First-principles data

Formula	Symmetry	Theory	Average DOS within approximately ±0.2 eV of the Fermi level [states/eV per atom]	Mean Fermi speed [10⁵ m/s]
trigonal C1 Mo1 W1	P3m1, trigonal	WC	0.470	6.469